Simulation summary

Crystal; Space group; System; expt.; Theory; Result
KO; Cmce; -1.5% uniaxial strain along [100]; -; HSE; "calculated minimum direct band gap 4.129 eV; direction-averaged hole mass m_h (harmonic mean) 3.974 m₀; strain energy 0.884 meV/atom; uniaxial tensile stress (negative in compression) -0.816 GPa"
GaNbO4; C2/m; +0.75% uniaxial strain along [100]; -; GGA-PBEsol; calculated minimum direct band gap 3.827 eV
NaCaLuH6; P-6; under biaxial strain of +0.8% in the (11-20) plane; -; MN15; calculated minimum direct band gap 6.536 eV
CdBe3SeTe3; Amm2; -; -; HSE03; "calculated minimum direct band gap 2.454 eV; direction-averaged hole mass m_h (harmonic mean) 0.315 m₀"
CdO; Fm-3m; +0.8% biaxial strain in the (001) plane; CdO (Fm-3m): smallest direct gap 2.29 eV (polycrystal, optical, degenerate n-type, annealed at 1000 C, Burstein-shifted, photocurrent spectroscopy); HISS; "calculated minimum direct band gap 3.330 eV; strain energy 1.061 meV/atom; mean in-plane stress (negative in compression) 1.621 GPa"
2H-YCuO2; -; -; -; TPSSh; calculated minimum direct band gap 3.783 eV
Cd2PbS2Se; P1; -; -; PBEsol0; calculated minimum direct band gap 2.403 eV
B5N3PAs; Imm2; +0.75% shear, axes [001] and [100]; -; HSE; "calculated minimum direct band gap 1.197 eV; strain energy 0.375 meV/atom; τ 1.949 GPa"